r²SCAN run on KAc(CN₂)₂ [I422] finished: volume of the unit cell (16 atoms) = 233.6 Å³
revPBE run on TaNb₅N₆ [P-62m] finished: volume of the unit cell (Z = 1) = 130.7 Å³
AM05 run on MgCo3Al2 [P4/mmm] finished: volume of the unit cell (Z = 1) = 71.33 Å³, volume per atom = 11.89 Å³
HSE run on MoPt3 [Pmmn] finished: volume of the unit cell (8 atoms) = 120.0 Å³
PET-MAD-S 1.6 (machine-learned potential) run on TiMo₃ [Immm] finished: volume of the unit cell = 126.7 Å³, number of formula units Z = 2
GGA-PBE run on Al₃BiO₆ [R3] finished: volume of the unit cell (hexagonal axes, 30 atoms) = 309.9 Å³, volume per atom = 10.33 Å³
GGA-PBEsol run on Ga₂AlNAs₂ [P3m1] finished: volume of the unit cell = 224.7 Å³, number of atoms in the cell = 12, volume per atom = 18.72 Å³
LDA run on CaCdSi₂O₆ [C2/c] finished: volume of the unit cell (40 atoms) = 469.5 Å³, volume per atom = 11.74 Å³
GGA-PBEsol run on CsLuCl2Br2 [R3m] finished: volume of the unit cell (hexagonal axes, 18 atoms) = 582.7 Å³
r2SCAN+rVV10 run on ordered SrMg₀.₅Hg₁.₅Bi₂ [P3m1] finished: volume of the unit cell = 321.9 Å³, number of atoms in the cell = 10, volume per atom = 32.19 Å³
HISS+SOC run on LuScSe2 [P4/mmm] finished: volume of the unit cell = 84.53 Å³, number of formula units Z = 1, volume per atom = 21.13 Å³
GGA-PBE run on PbSiGe2 [Pmn21] finished: volume of the unit cell (Z = 2) = 215.8 Å³